Simulation summary

When Ag and Cu on each other's sites in AgCuGa2O4 in P-6m2 (charge: 0) is calculated with r2SCAN meta-GGA, the energy to exchange two nearby atoms is 0.31 eV. When the Ga–In antisite pair in GaInN2 in I-42d (charge: 0) is calculated with r2SCAN meta-GGA, the energy to exchange two nearby atoms is 0.30 eV. When the In–Pd antisite pair in In2PdLa in Cmcm (charge: 0) is calculated with r2SCAN meta-GGA, the energy to exchange two nearby atoms is 0.59 eV. We ran r2SCAN meta-GGA on the Lu–Mn antisite pair in MnLu2S4 thiospinel (charge: 0) and found that its energy to exchange two nearby atoms is 1.05 eV.